DFT results

Formula  Space group  System  Theory  Remark  Result
Sr3CaMn2O8  P4mm  at 300 K  r2SCAN+U  -  median mean free path of heat-carrying phonons 20 nm; median heat-carrier speed 3.6 km/s; thermal-conductivity-weighted median phonon lifetime 4.9 ps
FeAl2  Fddd, No. 70  -  r2SCAN and HSE06  -  highest infrared-active longitudinal optical mode frequency 413 cm⁻¹
gurimite (Ba3V2O8)  -  Si-for-vanadium substitution (Si_V)  r2SCAN with HSE06 band edges  -  (1+/0) charge transition level below the CBM 4.97 eV; (0/1−) charge transition level above the VBM 1.45 eV; (0/1−) charge transition level below the CBM 3.94 eV
NiPtP4  P2_1/c, No. 14  -  r²SCAN  -  bulk modulus 168 GPa
double perovskite Ba2MgUO6  -  (111) plane strained biaxially by +3%, remaining dimensions unchanged  HSE06+BSE  doubtful  binding energy of the lowest zero-momentum exciton 1.633 eV
TaPtAl  F-43m  -  r²SCAN  signs depend on the cell's orientation  e14 0.35 C m⁻²
FeAlBr6  Cm, No. 8  -  r2SCAN+U+rVV10  -  atomic volume 33.8 A^3/atom
C6H5CuOS  P2_12_12_1, No. 19  -  r2SCAN+rVV10 shifted to the HSE06 gap  -  computed onset energy in excess of the band gap Eg 0.59 eV; optical absorption edge at 10 μm⁻¹ (direct transitions only) 3.74 eV; 589 nm absorption coefficient due to k-conserving transitions 0.00 per μm; ideal solar cell efficiency for a 0.5 μm thick absorber with direct absorption only 6.3 %
BaMnAsF  P4/nmm, No. 129  -  r2SCAN shifted to the HSE06 gap  -  computed onset energy in excess of the band gap Eg 0.01 eV; optical absorption edge at 10 μm⁻¹ (direct transitions only) 2.62 eV; 589 nm absorption coefficient due to k-conserving transitions 5.8 per μm; ideal solar cell efficiency for a 0.5 μm thick absorber with direct absorption only 25.1 %
Sr2Pt4Ge3Sb  P-4m2  -  r²SCAN  -  crystal density 10.4 g/cc
La3(BO3)S3  P-1, No. 2  at T = 300 K  r²SCAN  -  ω at 50% κph accumulation 45 cm⁻¹; ω at 90% κph accumulation 115 cm⁻¹
CeRuSnH2  P6_3/mmc, No. 194  -  HSE06  -  computed E_gap 0.00 eV
NaSbSe2  R-3m, No. 166  -  r²SCAN  -  electronic dielectric permittivity εel (r2SCAN meta-GGA) 10.73
Ti3Sn7O20  Cmmm, No. 65  hole carriers  HSE06 + SOC  -  max. power factor/τ (T = 300 K) 3.7 ×10¹⁰ W/(m K² s); max. power factor/τ (T = 600 K) 11 ×10¹⁰ W/(m K² s); max. power factor/τ (T = 900 K) 17 ×10¹⁰ W/(m K² s)
C19H17NO2  P-1, No. 2  -  r2SCAN+rVV10  -  effective electron mass along a direction 18° from [010] 3.5 m₀; electron mass 10° off the [11−1] direction 7.0 m₀; electron mass 23° off the [101] direction 13 m₀
MgAl2SiN4  I-42m, No. 121  Sc-for-Mg substitution (ScMg), growth conditions most conducive to defect formation  r2SCAN with HSE06 band edges  further charges may be stable  E_f(q = +1, EF = E_VBM) -2.23 eV; E_f(q = 0, EF = E_VBM) 1.82 eV
BaTe4O9  C2/c  -  r²SCAN  -  shear modulus of elasticity 19 GPa; Young's modulus 47 GPa
YCo2SiP  I4mm, No. 107  S-for-P substitution (SP), substituted fraction x = 1/5  PBEsol  -  substitutional energy 0.55 eV
Sr2AgF8  Immm  at 300 K  r²SCAN  -  median mean free path of heat-carrying phonons 5.5 nm; median heat-carrier speed 2.1 km/s; thermal-conductivity-weighted median phonon lifetime 2.4 ps
YInCu2Te4  P2/m, No. 10  -  HSE06  -  computed E_gap 0.57 eV
YBiO4  C2/c, No. 15  at T = 300 K  r²SCAN  -  phonon frequency at 50% of cumulative κ_lat (grain size 100 nm) 77 cm⁻¹; phonon frequency at 90% of cumulative κ_lat (grain size 100 nm) 317 cm⁻¹
Co2NiCuAl4  Pmm2, No. 25  -  PBEsol  without LO-TO splitting  highest phonon wavenumber at q = 0 (without LO–TO splitting) 371 cm⁻¹
C16H20MnN8O6  P-1, No. 2  -  r2SCAN+rVV10  -  dNN(O–H) 0.98 Å; dNN(C–H) 1.08 Å; shortest N–N distance 1.16 Å; dNN(C–O) 1.25 Å; dNN(C–N) 1.35 Å; shortest C–C distance 1.38 Å
alpha-NiAs2  -  -  r²SCAN  -  principal EFG component Vzz at the Ni site -1.73 ×10²¹ V/m²; asymmetry parameter of the electric field gradient at Ni 0.67; magnitude of the Ni quadrupole coupling constant 6.78 MHz; highest Ni NQR frequency 3.64 MHz